Crystal; Symmetry; Case; Functional; Theoretical band gap [eV]; experiment
ZnCdCl4; C2/m; biaxial ε∥ = +2.4%, (100) plane; PBE+D3(BJ); 3.4; -
Tl3Sb; I4/mmm; -; r2SCAN meta-GGA; 0.0; -
Zr3Cd; P4/mmm; no spin; r2SCAN meta-GGA; 0.0; -
beta-disodium disulfide; -; (11-20) plane strained biaxially by +3%, remaining dimensions unchanged; GW (G0W0 from PBEsol); 2.8; -
beta-potassium silyl; Pnma; -; HSE06 hybrid DFT; 2.8; -
Pt2SBr2; Pmmm; -; HSE06 hybrid DFT; 1.3; -
zinc blende ZnSe; F-43m; biaxial ε∥ = -1%, (111) plane; HSEsol; 2.4; ZnSe (F-43m): band gap 2.7 eV (p-type)
HgPbF4; I4_1/amd; -; HSE06 hybrid DFT; 4.0; -